DFT results

HSE06 with spin–orbit coupling predicts that electrons in BaWN3 (C2/m) has an absolute Seebeck coefficient S(T = 300 K) at doping level N = 1e+18 cm⁻³ of -695 μV/K, an absolute Seebeck coefficient S(T = 300 K) at doping level N = 1e+19 cm⁻³ of -497 μV/K, an absolute Seebeck coefficient S(T = 300 K) at doping level N = 1e+20 cm⁻³ of -299 μV/K and an absolute Seebeck coefficient S(T = 300 K) at doping level N = 1e+21 cm⁻³ of -107 μV/K.
r2SCAN with spin–orbit coupling predicts that holes in LiGaW2O8 (P2/c) (remark: The holes are so heavy that they may hop rather than move in bands, which the calculation assumes) has an absolute Seebeck coefficient S(T = 300 K) at doping level N = 1e+18 cm⁻³ of 783 μV/K, an absolute Seebeck coefficient S(T = 300 K) at doping level N = 1e+19 cm⁻³ of 584 μV/K, an absolute Seebeck coefficient S(T = 300 K) at doping level N = 1e+20 cm⁻³ of 387 μV/K and an absolute Seebeck coefficient S(T = 300 K) at doping level N = 1e+21 cm⁻³ of 199 μV/K.
r2SCAN with spin–orbit coupling gives free holes in lithium orthotantalate (P2/c, monoclinic) an absolute Seebeck coefficient S(T = 300 K) at doping level N = 1e+18 cm⁻³ of 698 μV/K, an absolute Seebeck coefficient S(T = 300 K) at doping level N = 1e+19 cm⁻³ of 500 μV/K, an absolute Seebeck coefficient S(T = 300 K) at doping level N = 1e+20 cm⁻³ of 306 μV/K and an absolute Seebeck coefficient S(T = 300 K) at doping level N = 1e+21 cm⁻³ of 139 μV/K.
r2SCAN with spin–orbit coupling predicts that n-type carriers in AuNdGe (P63mc, hexagonal) (remark: The undoped crystal's own electrons and holes change the coefficient by 10 μV/K or more up to 10²¹ per cm³ at 300 K, up to 10²¹ at 600 K and up to 10²¹ at 900 K, and the second set's often at heavier doping and lower temperature too. Those values hang on the overlap, and on giving electrons and holes the same relaxation time. r2SCAN can close a real gap) has an absolute Seebeck coefficient S(T = 300 K) at doping level N = 1e+18 cm⁻³ of -9 μV/K, an absolute Seebeck coefficient S(T = 300 K) at doping level N = 1e+19 cm⁻³ of -9 μV/K, an absolute Seebeck coefficient S(T = 300 K) at doping level N = 1e+20 cm⁻³ of -10 μV/K and an absolute Seebeck coefficient S(T = 300 K) at doping level N = 1e+21 cm⁻³ of -13 μV/K.
r2SCAN with spin–orbit coupling gives free holes in Ta2NdCsO7 (P4/mmm, tetragonal) an absolute Seebeck coefficient S(T = 300 K) at doping level N = 1e+18 cm⁻³ of 684 μV/K, an absolute Seebeck coefficient S(T = 300 K) at doping level N = 1e+19 cm⁻³ of 486 μV/K, an absolute Seebeck coefficient S(T = 300 K) at doping level N = 1e+20 cm⁻³ of 289 μV/K and an absolute Seebeck coefficient S(T = 300 K) at doping level N = 1e+21 cm⁻³ of 107 μV/K.
r2SCAN with spin–orbit coupling predicts that n-type carriers in NiFeTi2Sb2 (R3m, rhombohedral) (remark: The undoped crystal's own electrons and holes change the coefficient by 10 μV/K or more up to 10¹⁹ per cm³ at 900 K, and the second set's often at heavier doping and lower temperature too. Those values hang on the gap, and on giving electrons and holes the same relaxation time. HSE06 gives these bands a gap of 1.50 eV) has an absolute Seebeck coefficient S(T = 300 K) at doping level N = 1e+18 cm⁻³ of -751 μV/K, an absolute Seebeck coefficient S(T = 300 K) at doping level N = 1e+19 cm⁻³ of -553 μV/K, an absolute Seebeck coefficient S(T = 300 K) at doping level N = 1e+20 cm⁻³ of -357 μV/K and an absolute Seebeck coefficient S(T = 300 K) at doping level N = 1e+21 cm⁻³ of -176 μV/K.
r2SCAN with spin–orbit coupling gives electrons in CaSiF6 (Fm-3m) an absolute Seebeck coefficient S(T = 300 K) at doping level N = 1e+18 cm⁻³ of -435 μV/K, an absolute Seebeck coefficient S(T = 300 K) at doping level N = 1e+19 cm⁻³ of -242 μV/K and an absolute Seebeck coefficient S(T = 300 K) at doping level N = 1e+20 cm⁻³ of -85 μV/K.
r2SCAN with spin–orbit coupling predicts that n-type carriers in In3Cs2 (I4/mmm, tetragonal) (remark: The undoped crystal's own electrons and holes change the coefficient by 10 μV/K or more up to 10¹⁹ per cm³ at 300 K, up to 10¹⁹ at 600 K and up to 10²⁰ at 900 K, and the second set's often at heavier doping and lower temperature too. Those values hang on the overlap, and on giving electrons and holes the same relaxation time. r2SCAN can close a real gap. HSE06 gives these bands a gap of 0.16 eV) has an absolute Seebeck coefficient S(T = 300 K) at doping level N = 1e+18 cm⁻³ of -86 μV/K, an absolute Seebeck coefficient S(T = 300 K) at doping level N = 1e+19 cm⁻³ of -91 μV/K and an absolute Seebeck coefficient S(T = 300 K) at doping level N = 1e+20 cm⁻³ of -39 μV/K.
r2SCAN with spin–orbit coupling predicts that electrons in Li3AuS2 (Ibam) has an absolute Seebeck coefficient S(T = 300 K) at doping level N = 1e+18 cm⁻³ of -441 μV/K, an absolute Seebeck coefficient S(T = 300 K) at doping level N = 1e+19 cm⁻³ of -248 μV/K, an absolute Seebeck coefficient S(T = 300 K) at doping level N = 1e+20 cm⁻³ of -90 μV/K and an absolute Seebeck coefficient S(T = 300 K) at doping level N = 1e+21 cm⁻³ of -16 μV/K.
HSE06 with spin–orbit coupling predicts that holes in NaZnZr2F11 (C2/m) has an absolute Seebeck coefficient S(T = 300 K) at doping level N = 1e+18 cm⁻³ of 716 μV/K, an absolute Seebeck coefficient S(T = 300 K) at doping level N = 1e+19 cm⁻³ of 518 μV/K, an absolute Seebeck coefficient S(T = 300 K) at doping level N = 1e+20 cm⁻³ of 320 μV/K and an absolute Seebeck coefficient S(T = 300 K) at doping level N = 1e+21 cm⁻³ of 124 μV/K.
HSE06 with spin–orbit coupling predicts that electrons in CuGe2P3 (Cc) has an absolute Seebeck coefficient S(T = 300 K) at doping level N = 1e+18 cm⁻³ of -362 μV/K, an absolute Seebeck coefficient S(T = 300 K) at doping level N = 1e+19 cm⁻³ of -181 μV/K, an absolute Seebeck coefficient S(T = 300 K) at doping level N = 1e+20 cm⁻³ of -57 μV/K and an absolute Seebeck coefficient S(T = 300 K) at doping level N = 1e+21 cm⁻³ of -38 μV/K.
r2SCAN with spin–orbit coupling predicts that n-type carriers in ordered Cd0.5Zn0.5Te (I-42d, tetragonal) has an absolute Seebeck coefficient S(T = 300 K) at doping level N = 1e+18 cm⁻³ of -206 μV/K and an absolute Seebeck coefficient S(T = 300 K) at doping level N = 1e+19 cm⁻³ of -68 μV/K.
r2SCAN with spin–orbit coupling predicts that n-type carriers in TlC3H2S (P-1, triclinic) has an absolute Seebeck coefficient S(T = 300 K) at doping level N = 1e+18 cm⁻³ of -466 μV/K, an absolute Seebeck coefficient S(T = 300 K) at doping level N = 1e+19 cm⁻³ of -276 μV/K, an absolute Seebeck coefficient S(T = 300 K) at doping level N = 1e+20 cm⁻³ of -138 μV/K and an absolute Seebeck coefficient S(T = 300 K) at doping level N = 1e+21 cm⁻³ of -56 μV/K.
HSE06 with spin–orbit coupling gives n-type carriers in Ag6SiO8S (I41/amd, tetragonal) an absolute Seebeck coefficient S(T = 300 K) at doping level N = 1e+18 cm⁻³ of -438 μV/K, an absolute Seebeck coefficient S(T = 300 K) at doping level N = 1e+19 cm⁻³ of -244 μV/K and an absolute Seebeck coefficient S(T = 300 K) at doping level N = 1e+20 cm⁻³ of -83 μV/K.
r2SCAN with spin–orbit coupling predicts that n-type carriers in Bi2Ba4O (P21/m, monoclinic) (remark: The undoped crystal's own electrons and holes change the coefficient by 10 μV/K or more up to 10¹⁹ per cm³ at 900 K, and the second set's often at heavier doping and lower temperature too. Those values hang on the gap, and on giving electrons and holes the same relaxation time. r2SCAN usually makes a gap too narrow. HSE06 gives these bands a gap of 0.61 eV) has an absolute Seebeck coefficient S(T = 300 K) at doping level N = 1e+18 cm⁻³ of -355 μV/K, an absolute Seebeck coefficient S(T = 300 K) at doping level N = 1e+19 cm⁻³ of -192 μV/K and an absolute Seebeck coefficient S(T = 300 K) at doping level N = 1e+20 cm⁻³ of -92 μV/K.
HSE06 with spin–orbit coupling gives free holes in ZnMgSeS (P3m1, trigonal) an absolute Seebeck coefficient S(T = 300 K) at doping level N = 1e+18 cm⁻³ of 501 μV/K, an absolute Seebeck coefficient S(T = 300 K) at doping level N = 1e+19 cm⁻³ of 307 μV/K, an absolute Seebeck coefficient S(T = 300 K) at doping level N = 1e+20 cm⁻³ of 144 μV/K and an absolute Seebeck coefficient S(T = 300 K) at doping level N = 1e+21 cm⁻³ of 57 μV/K.